DFT results

formula; space group; method; upper limit of the Fermi level under n-type doping, measured down from the CBM [eV]; p-type pinning energy relative to the VBM [eV]
CuAu-ordered Ga2AsP; -; the study of doping limits (r2SCAN, against HSE06's band edges); -0.07; -0.77
diaspore (AlO(OH)); Pnma; the study of doping limits (r2SCAN+rVV10, against HSE06's band edges); 3.56; 0.98